Crystal, Space group, Functional, Result
Li2RhGa, Fm-3m, r²SCAN, unit cell volume (Z = 4) 199.7 Å³
YMgO, Cmce, r²SCAN, cell volume V (24 atoms) 504.0 Å³; volume per atom 21.00 Å³
L21 Ni2MnGa, -, r²SCAN, volume of the conventional unit cell (Z = 4) 192.0 Å³
NiCoSi4, R-3m, MACE-MPA-0 (machine-learned potential), "cell volume V (hexagonal axes, 36 atoms) 474.6 Å³; volume per atom 13.18 Å³"